According to r2SCAN, Na5Ta12N20 (space group C2/m) has a B0 of 175 GPa.

At the r2SCAN+SOC level, valence-band holes in Rb₂ThF₆ (space group P-62m, hexagonal) (remark: The holes are so heavy that they may hop rather than move in bands, which the calculation assumes) shows a thermopower S with 1e+18 carriers/cm³ at 300 K of 786 uV/K, a thermopower S with 1e+19 carriers/cm³ at 300 K of 588 uV/K, a thermopower S with 1e+20 carriers/cm³ at 300 K of 390 uV/K and a thermopower S with 1e+21 carriers/cm³ at 300 K of 192 uV/K.

At the r2SCAN level, RhPd₂PtGe₂ (space group Pmc2₁, orthorhombic) shows an EFG Vzz (Rh) of 1.10 ×10²¹ V/m².

According to r2SCAN, Pd₆BiSe₂ (space group I4mm, tetragonal) has a Fermi-level density of states of 0.64 per eV per atom.

At the PBEsol level, Cs₂NaLiZn₂Se₄ (space group C222, orthorhombic) shows a calculated Eg^dir of 1.726 eV.

According to HSE06@PBE, CaZn₂O₃ (space group P3m1, trigonal) has a calculated Eg^dir of 2.977 eV.

At the PBEsol level, Ni substituting for Cr in Mo2CrMn3 (space group R-3m) (1 in 4) shows a DOS near EF (about ±0.4 eV) of 1.272 states/eV per atom.

At the HSE06 level, Fr₂SrTa₂O₇ (space group I4/mmm, tetragonal) shows a calculated energy band gap of 3.56 eV.

At the r2SCAN level, Zr₃Ni₂RhGa₃ (space group P-62m, hexagonal) shows a resistivity–mean free path product along the worst axis of 96.7 ×10⁻¹⁶ Ω m².

According to r2SCAN+SOC, valence-band holes in SrYAgS₃ (space group C2/m, monoclinic) has a max. power factor/τ (T = 300 K) of 6.8 ×10¹⁰ W/(m K² s), a max. power factor/τ (T = 600 K) of 12 ×10¹⁰ W/(m K² s) and a max. power factor/τ (T = 900 K) of 16 ×10¹⁰ W/(m K² s).

At the r2SCAN level, Au₂Al₂SeS₃ (space group C2, monoclinic) (in the Ag₂Al₂SeS₃ lattice) (remark: without LO-TO splitting) shows a highest-frequency Γ mode without LO–TO splitting of 419 cm-1.

At the r2SCAN level, Rb₃AsF₆ (space group R3, rhombohedral) shows an average electron effective mass of 2.20 mₑ.